DFT results

Compound	Space group	System	Method	Average Mössbauer isomer shift (IS) referenced to iridium metal [mm/s]
V3CoIr6	P21/m	193Ir Mössbauer spectroscopy	DFT (r2SCAN)	0.92
Sr2Ir3CuGa4	P-4m2	193Ir Mössbauer spectroscopy	DFT (r2SCAN)	0.93
Ir3PdGe4	Pm	193Ir Mössbauer spectroscopy	DFT (r2SCAN)	-0.68